Computed values

R-3m RbLaSe2(10-11) on P-3m1 BaMg2Sb2(0001) | r2SCAN+rVV10 | W_sep 0.51 J m-2 | shortest nearest-neighbour distance across the interface 2.58 Å | interfacial dipole energy -0.94 eV
Pnnm RuSb2(010) on I4/mmm Bi2O2Se(101) | r2SCAN+rVV10 | W_sep 0.368 J m-2 | shortest nearest-neighbour distance across the interface 1.99 Å | interfacial dipole energy 1.40 eV
fcc Ag(100) deposited on chalcopyrite AgInTe2(001) | r2SCAN+rVV10 (remark: this method failed a lab check: work of separation) | W_sep 1.37 J m-2
cubic Sc2O3(100) deposited on trirutile Bi2MgO6(100) | r2SCAN+rVV10 | W_sep 1.77 J m-2 | shortest nearest-neighbour distance across the interface 2.03 Å | interfacial dipole energy -2.26 eV
P-3m1 Cs2PtC2(10-10) on P-3m1 MgBe2N2(0001) | r2SCAN+rVV10 | W_sep 0.246 J m-2 | shortest nearest-neighbour distance across the interface 3.39 Å | interfacial dipole energy -0.376 eV
orthorhombic Cs2S3(110) deposited on monoclinic Ba3P14(011) | r2SCAN+rVV10 | W_sep 0.38 J m-2 | shortest nearest-neighbour distance across the interface 3.05 Å | interfacial dipole energy -1.00 eV
fcc Pt(111) deposited on trigonal Ta2C(01-11) | r2SCAN+rVV10 | W_sep 4.62 J m-2 | shortest nearest-neighbour distance across the interface 2.25 Å | contact potential 1.29 eV
WO2(111) (tugarinovite type)–Au(111) interface | r2SCAN+rVV10 | W_sep 1.39 J m-2 | adhesion work (no more than twice the surface energy of the metal) 1.39 J m-2 | contact angle 82 degrees | interlayer distance at the interface 2.25 Å